First-principles data

the (010) delta-Gd2Si2O7 surface (space group #62) (outermost layer Gd, subsurface 2 O) was studied in r2SCAN meta-GGA, where its outward relaxation of surface Gd atoms relative to the slab center equals -0.46 Å.
the (31-1) Ce2Mo2C3 surface (space group #12) (outermost layer Mo, subsurface Ce2C3) was studied in r2SCAN meta-GGA, where its outward relaxation of surface Mo atoms relative to the slab center equals -0.24 Å.
the (10-10) LiGaGe surface (space group #186) (outermost layer half a plane of Li, subsurface GaGe) was studied in r2SCAN meta-GGA, where its outward relaxation of surface Li atoms relative to the slab center equals -0.28 Å.
The (001) surface of Ge(TeO3)2 (space group P21/c) (ending in O over Te) was studied in r2SCAN meta-GGA, where its outward relaxation of surface O atoms relative to the slab center equals -0.27 Å.